crystal & space group & system & theory & margin for making hydrogen at pH 7 by G0W0 [eV] & margin for making oxygen at pH 7 by G0W0 [eV] & limiting margin for splitting neutral water by G0W0 [eV] \\
\hline
NaInGe$_{2}$N$_{4}$ (0 1 0) & Pc, no. 7 & against: water & band alignment in G0W0 (on r2SCAN's bands) & 0.66 & 0.94 & 0.66 \\